Computed values

| formula | space group | system | theory | remark | result |
|---|---|---|---|---|---|
| In4AlPAs4 | Cm | -1% biaxial strain in the (001) plane | r2SCAN | - | longest distance from P to its first shell of neighbours 2.571 Å; strain normal to the (001) plane 0.887 % |
| Fe | Fd-3m | - | r2SCAN | - | states at the Fermi level 0.21 per eV per atom |
| In2Al5P7 | R3m, #160 | - | PET-MAD-S 1.6 (machine-learned potential) | without LO-TO splitting | highest zone-center phonon frequency 475 cm-1 |
| Mn3AlAs3 | P42/mnm, #136 | - | r2SCAN+rVV10 | - | density 4.73 g/cm³; energy above competing phases 66 meV/atom; cohesive energy 3.73 eV/atom |
| CsPuSF2 | Cmcm, #63 | - | r2SCAN | - | nearest neighbours (Pu–F) 2.21 Å; nearest neighbours (Pu–S) 2.86 Å; nearest neighbours (Cs–F) 2.96 Å |
| PdSe4S2Br2 | P-1, #2 | - | r2SCAN+rVV10 | - | electrons per atom (filled shells, Pd 4d) 9.0; band centre from the valence band top (filled shells, Pd 4d) -2.31 eV; electrons per atom (filled shells, Se 4p) 3.9; electrons per atom (filled shells, S 3p) 4.2; electrons per atom (filled shells, Br 4p) 5.4; band centre from the valence band top (filled shells, Br 4p) -2.21 eV |
| Nb3MnSe6 | P6322, #182 | Sb_Nb (site 2 of 2), 1 in 12 | HISS | - | net spin moment of the cell 18.02 μB; largest spin moment on one atom 4.451 μB |
| Pb2HgS3 | C2/m | (100) surface, 12.0 Å film | HISS+SOC | - | computed smallest direct gap 1.890 eV |
| Ru5Sn2Si | I4/mmm, #139 | - | PBEsol | doubtful | bulk modulus 220 GPa |
| F-43m BN(110) on Pm-3m LaAlO3(100), fit 2 | - | - | r2SCAN+rVV10 | - | work of separation 1.90 J/m²; shortest distance across 1.60 Å; interface dipole 2.23 eV |
| Gd3WO6Cl3 | P63/m, #176 | - | r2SCAN | - | formation energy -3.1 eV/atom |
| AgZnPO4 | P21, #4 | C_O, site 2a at 0.33 0.47 0.16, in equilibrium with the phases into which the crystal would decompose | r2SCAN with HSE06 band edges | - | formation energy with Fermi level in mid gap 7.76 eV |
| Zn(NH3)CO3 | Pna21, #33 | - | r2SCAN+rVV10 | - | highest phonon frequency 3499 cm-1; highest longitudinal phonon frequency at gamma 3499 cm-1; mean phonon frequency 945 cm-1; Debye temperature of the mean phonon frequency 1813 K; widest phonon gap 1690 cm-1; zero point energy 175.7 meV/atom |
| Ti3Si5 | P-62m, #189 | - | LDA | - | density of states within about 0.2 eV of the Fermi level 0.485 states/eV per atom |
| GeO | Pca21, #29 | F_O, in the growth that favours it most | r2SCAN+rVV10 with HSE06 band edges | - | formation energy with Fermi level at valence band top (charge +1) -0.10 eV; formation energy with Fermi level at valence band top (charge -1) 2.91 eV |
| Sc2ZnAl3 | Pmm2, #25 | - | r2SCAN | - | resistivity times mean free path along worst axis 20.7 ×10⁻¹⁶ Ω m² |
| LaRh2Zn2B | P4/mmm, #123 | - | MACE-MPA-0 (machine-learned potential) | - | shear modulus (Hill average) 59.43 GPa; Young's modulus (Hill average) 152.2 GPa; elastic constant C11 244.3 GPa; elastic constant C12 83.72 GPa; elastic constant C13 60.86 GPa; elastic constant C33 164.1 GPa |
| Au3Ag3Al2 | P-62m, #189 | - | optB88-vdW | doubtful: it includes the strain energy of another functional's geometry | formation energy -0.2 eV/atom |
| ThPt2 | I4/mmm, #139 | (001) surface, 7.2 Å film | HSE06 | doubtful | work function 3.6 eV |
| LaPtIn6 | P4/mmm, #123 | - | r2SCAN | - | volume 25 Å³/atom |
| NiVO3 | P-1, #2 | - | r2SCAN+U | - | elastic constant (C11) 356 GPa; elastic constant (C12) 160 GPa; elastic constant (C13) 133 GPa; elastic constant (C22) 299 GPa; elastic constant (C23) 129 GPa; elastic constant (C33) 298 GPa |
| Ra2ZnBi2 | Ibam, #72 | - | r2SCAN+rVV10 shifted to the HSE06 gap | - | refractive index at long wavelengths 3.60; electronic permittivity 12.9; refractive index at 589 nm 3.94; birefringence at long wavelengths 0.267; birefringence at 589 nm 0.194; onset of direct absorption at 1 per μm 0.86 eV |
| Li4Sr4As3P | Pm, #6 | at 2 GPa | r2SCAN | - | volume 22 Å³/atom |
| LiSi2Sb3 | Imm2 | - | HSE06 | - | volume 28 Å³/atom |